rev-vdW-DF2 gives Sc3RuAl3Sn2 [#189] a unit cell volume (Z = 1) of 175.2 Å³.
PET-OMAD-S (machine-learned potential) gives CoOs3Al4 [#229] a unit cell volume of 207.7 Å³ and a number of atoms in the cell of 16.
MACE-MPA-0 (machine-learned potential) gives ZrSi4CGe4 [R3m] a unit cell volume (hexagonal axes, Z = 3) of 587.1 Å³.
r2SCAN predicts that Ag2CdSnS2Se2 [#42] has a unit cell volume (32 atoms) of 839.3 Å³ and a volume per atom of 26.23 Å³.
r2SCAN gives SrCeO3 [R-3] a unit cell volume (hexagonal axes, Z = 6) of 504.3 Å³.
r2SCAN gives CeMo2Si2C [#123] a unit cell volume (6 atoms) of 95.34 Å³ and a volume per atom of 15.89 Å³.
rVV10 predicts that PbHgSe2 [#160] has a unit cell volume (hexagonal axes, Z = 3) of 406.1 Å³.
HSE06 gives AgSc4AlSe8 [#111] a unit cell volume (14 atoms) of 412.3 Å³.
r2SCAN predicts that CdZn2Bi2 [P-3m1] has a unit cell volume (5 atoms) of 130.2 Å³ and a volume per atom of 26.03 Å³.
r2SCAN gives Pt2Au2IrO5 [#10] a unit cell volume of 505.2 Å³ and a number of atoms in the cell of 40.
r2SCAN gives ScGeO [#129] a unit cell volume (Z = 2) of 93.60 Å³ and a volume per atom of 15.60 Å³.
MACE-MPA-0 (machine-learned potential) predicts that K2PbSnIBr5 [#47] has a unit cell volume (Z = 1) of 430.8 Å³.